Computed values

r2SCAN+SOC predicts that hole carriers in GaAlO<sub>3</sub> (#155) has a Seebeck coefficient at 300 K (doping 1e+18 per cm³) of 745 μV/K, a Seebeck coefficient at 300 K (doping 1e+19 per cm³) of 547 μV/K, a Seebeck coefficient at 300 K (doping 1e+20 per cm³) of 350 μV/K and a Seebeck coefficient at 300 K (doping 1e+21 per cm³) of 165 μV/K.

r2SCAN+SOC gives electrons in SrCaGe (Pnma) (remark: The undoped crystal's own electrons and holes change the coefficient by 10 μV/K or more up to 10¹⁸ per cm³ at 900 K, and the second set's often at heavier doping and lower temperature too. Those values hang on the gap, and on giving electrons and holes the same relaxation time. r2SCAN usually makes a gap too narrow) a Seebeck coefficient at 300 K (doping 1e+18 per cm³) of -369 μV/K, a Seebeck coefficient at 300 K (doping 1e+19 per cm³) of -181 μV/K, a Seebeck coefficient at 300 K (doping 1e+20 per cm³) of -54 μV/K and a Seebeck coefficient at 300 K (doping 1e+21 per cm³) of -44 μV/K.

HSE06+SOC gives hole carriers in BiZnO<sub>2</sub>F (#99) a Seebeck coefficient at 300 K (doping 1e+18 per cm³) of 606 μV/K, a Seebeck coefficient at 300 K (doping 1e+19 per cm³) of 408 μV/K, a Seebeck coefficient at 300 K (doping 1e+20 per cm³) of 210 μV/K and a Seebeck coefficient at 300 K (doping 1e+21 per cm³) of 45 μV/K.

r2SCAN+SOC predicts that hole carriers in NZP (NaZr<sub>2</sub>(PO<sub>4</sub>)<sub>3</sub>) (#167) has a Seebeck coefficient at 300 K (doping 1e+18 per cm³) of 612 μV/K, a Seebeck coefficient at 300 K (doping 1e+19 per cm³) of 414 μV/K, a Seebeck coefficient at 300 K (doping 1e+20 per cm³) of 222 μV/K and a Seebeck coefficient at 300 K (doping 1e+21 per cm³) of 66 μV/K.

HSE06+SOC predicts that hole carriers in ordered Ag<sub>2</sub>Te<sub>0.75</sub>Se<sub>0.25</sub> (#1) has a Seebeck coefficient at 300 K (doping 1e+18 per cm³) of 544 μV/K, a Seebeck coefficient at 300 K (doping 1e+19 per cm³) of 347 μV/K, a Seebeck coefficient at 300 K (doping 1e+20 per cm³) of 161 μV/K and a Seebeck coefficient at 300 K (doping 1e+21 per cm³) of 31 μV/K.

r2SCAN+SOC predicts that electrons in CaHfS3 (Pnma) has a Seebeck coefficient at 300 K (doping 1e+18 per cm³) of -509 μV/K, a Seebeck coefficient at 300 K (doping 1e+19 per cm³) of -325 μV/K, a Seebeck coefficient at 300 K (doping 1e+20 per cm³) of -190 μV/K and a Seebeck coefficient at 300 K (doping 1e+21 per cm³) of -58 μV/K.

r2SCAN+SOC predicts that electrons in Sr2B2O5 (P21/c) has a Seebeck coefficient at 300 K (doping 1e+18 per cm³) of -405 μV/K, a Seebeck coefficient at 300 K (doping 1e+19 per cm³) of -214 μV/K and a Seebeck coefficient at 300 K (doping 1e+20 per cm³) of -69 μV/K.

r2SCAN+SOC predicts that conduction-band electrons in ZrOsSi (#62) (remark: The undoped crystal's own electrons and holes change the coefficient by 10 μV/K or more up to 10²¹ per cm³ at 300 K, up to 10²¹ at 600 K and up to 10²¹ at 900 K, and the second set's often at heavier doping and lower temperature too. Those values, of which some even have their sign reversed, hang on the overlap, and on giving electrons and holes the same relaxation time. HSE06 gives these bands a gap of 0.02 eV) has a Seebeck coefficient at 300 K (doping 1e+18 per cm³) of 1 μV/K, a Seebeck coefficient at 300 K (doping 1e+19 per cm³) of 0 μV/K, a Seebeck coefficient at 300 K (doping 1e+20 per cm³) of -16 μV/K and a Seebeck coefficient at 300 K (doping 1e+21 per cm³) of -70 μV/K.